Computed values

Task: estimate the r²SCAN result for Cs15Mn2O3 in P-6.
Answer: unit-cell volume (Z = 1) 2005 Å³

Task: estimate the PBE+D3(BJ) result for Ti2S3Se in P3m1.
Answer: cell volume V (6 atoms) 111.6 Å³ and volume per atom 18.60 Å³

Task: estimate the PBE result for CoNiGeSi in Pmn21.
Answer: volume of the unit cell (Z = 2) 101.6 Å³

Q: What does PET-MAD-S 1.6 (machine-learned potential) give for SnSiO<sub>4</sub> in I-4?
A: The unit cell volume is 217.3 Å³ and the number of formula units Z is 2.